Computed values

PBEsol+DMFT predicts that In₃Co₂ (space group P-3m1) has a Sommerfeld coefficient γ of 21.850 mJ/(mol K²).
PBEsol+DMFT gives Fe₅Mn₃ (space group Pmm2) a Sommerfeld coefficient γ of 33.016 mJ/(mol K²).
PBEsol+DMFT predicts that ScNiZnAl (space group Imm2) has a Sommerfeld coefficient γ of 4.988 mJ/(mol K²).
PBEsol+DMFT gives PdAuTiMg (space group F-43m) a Sommerfeld coefficient γ of 9.796 mJ/(mol K²).
PBEsol+DMFT predicts that PdCuPTe2 (space group Cmc21) has a Sommerfeld coefficient γ of 4.650 mJ/(mol K²).
PBEsol+DMFT predicts that C15 TaV2 (space group Fd-3m) (-1.6% biaxial strain in the (111) plane) has a Sommerfeld coefficient γ of 13.950 mJ/(mol K²).
PBEsol+DMFT gives NbPtAl2 (space group P4/mmm) (-0.75% uniaxial strain along [001]) a Sommerfeld coefficient γ of 5.464 mJ/(mol K²).
PBEsol+DMFT predicts that Al₃Co₄Nb₂ (space group P-3m1) has a Sommerfeld coefficient γ of 57.978 mJ/(mol K²).
PBEsol+DMFT gives V₂TiScP₂ (space group I4mm) (keeping the ScZrV₂P₂ lattice) a Sommerfeld coefficient γ of 7.104 mJ/(mol K²).
PBEsol+DMFT gives CuNi₃ (space group Imm2) a Sommerfeld coefficient γ of 63.56 mJ/(mol K²).
PBEsol+DMFT gives an isolated sheet of CuCN₂ (space group Cmcm) (2L) a Sommerfeld coefficient γ of 2.196 mJ/(mol K²).
PBEsol+DMFT gives Mo₂N₃ (010) (space group Cm) (4.3 Å thick film) a Sommerfeld coefficient γ of 5.350 mJ/(mol K²).
PBEsol+DMFT predicts that PtNiMo₂Ti₈ (space group I4/mmm) has a Sommerfeld coefficient γ of 42.79 mJ/(mol K²).
PBEsol+DMFT gives Gd2MnFe2 (space group Immm) a Sommerfeld coefficient γ of 23.765 mJ/(mol K²).
PBEsol+DMFT predicts that Mo2WVSe5Te3 (space group Pm) (at 4.5 GPa) has a Sommerfeld coefficient γ of 11.82 mJ/(mol K²).
PBEsol+DMFT gives Sn₂AuNi (space group P-3m1) a Sommerfeld coefficient γ of 4.852 mJ/(mol K²).
PBEsol+DMFT predicts that SnAlCo₂ (space group P4/mmm) (P4/mmm site ordering, fraction of unlike pairs = 67%) has a Sommerfeld coefficient γ of 23.592 mJ/(mol K²).
PBEsol+DMFT gives CuCaBaO₃ (100) (space group C2/m) (6.2 Å thick film) a Sommerfeld coefficient γ of 2.004 mJ/(mol K²).
PBEsol+DMFT gives PdCoP (space group P4/nmm) a Sommerfeld coefficient γ of 1.743 mJ/(mol K²).
PBEsol+DMFT gives RuCr₃Mn₄ (space group Pmmm) a Sommerfeld coefficient γ of 64.840 mJ/(mol K²).
PBEsol+DMFT gives ordered Ti₀.₅Hf₀.₅WN₂ (space group Pmm2) a Sommerfeld coefficient γ of 5.244 mJ/(mol K²).
PBEsol+DMFT predicts that NiPtFe₄ (space group Cmmm) has a Sommerfeld coefficient γ of 101.70 mJ/(mol K²).
PBEsol+DMFT gives AlCuCo (space group I4mm) (-0.75% uniaxial deformation along [100]) a Sommerfeld coefficient γ of 4.125 mJ/(mol K²).
PBEsol+DMFT gives VGe (space group P2₁3) a Sommerfeld coefficient γ of 3.174 mJ/(mol K²).
PBEsol+DMFT gives V₅S₄ (space group I4/m) a Sommerfeld coefficient γ of 17.361 mJ/(mol K²).
PBEsol+DMFT gives Al₅Mo (space group R32) a Sommerfeld coefficient γ of 4.038 mJ/(mol K²).
PBEsol+DMFT predicts that Ni2Ru3 (space group R-3m) (on the lattice of Ni2Cu3) has a Sommerfeld coefficient γ of 19.635 mJ/(mol K²).
PBEsol+DMFT gives V₂Hf (space group I4/mmm) a Sommerfeld coefficient γ of 11.358 mJ/(mol K²). In the lab, V2Hf (Laves phase, Fd-3m) shows a Sommerfeld coefficient of 65.1 mJ/(mol K²).
PBEsol+DMFT predicts that ZrAlFe3Co (space group R3m) (remark: not the ground state) has a Sommerfeld coefficient γ of 45.984 mJ/(mol K²).
PBEsol+DMFT gives NiHfP (space group P-6m2) a Sommerfeld coefficient γ of 4.236 mJ/(mol K²).
PBEsol+DMFT gives NbTaAl (space group P63/mmc) a Sommerfeld coefficient γ of 5.589 mJ/(mol K²).
PBEsol+DMFT gives WTi (space group Pm-3m) a Sommerfeld coefficient γ of 9.614 mJ/(mol K²).